compound  space group  system  method  binding energy Eb of the lowest-energy direct exciton [eV]  first bright exciton energy EX [eV]  refractive index at 589 nm including excitonic effects
indium trichloride  Immm  2 GPa  HSE06+BSE  0.678  3.162  2.101